{"compound": "hexagonal Hf3Ir2PdAl3", "space_group": "P-62m, no. 189", "method": "DFT-r2SCAN", "unit cell volume [Å³]": 153.4, "number of atoms in the cell": 9, "volume per atom [Å³]": 17.04}